Simulation summary

PBEsol predicts that 1T-TiLiS2 (biaxial ε∥ = +0.8%, (11-20) plane) has an εzz (z normal to the (11-20) plane) of -0.338 %.
PBEsol predicts that hexagonal LiO in P63/mmc, No. 194 (biaxial ε∥ = +3%, (11-20) plane) has an εzz (z normal to the (11-20) plane) of -1.282 %.